{"formula": "Ba3SnS4", "sg": "Pm-3m", "xc": "DFT (PBEsol)", "unit cell volume (8 atoms) [Å³]": 241.7}
{"formula": "HfAg2Zn", "sg": "Fm-3m", "xc": "rVV10", "unit cell volume [Å³]": 289.1, "number of atoms in the cell": 16}
{"formula": "La2SiO5 (lanthanum oxyorthosilicate)", "sg": "#15", "xc": "r2SCAN meta-GGA", "unit cell volume (Z = 8) [Å³]": 987.5, "volume per atom [Å³]": 15.43}
{"formula": "K3SbS3 (potassium thioantimonite)", "sg": "#173", "xc": "DFT (PBE)", "unit cell volume (Z = 2) [Å³]": 492.1, "volume per atom [Å³]": 35.15}